Q: What does rMS-RPBEl give for Au1 Ni5 Pt4 (P4/mmm) (non-spin-polarized) (remark: doubtful: it includes the strain energy of another functional's geometry)?
A: The total energy minus that of the run with ferromagnetic starting moments is 73.14 meV per Ni atom.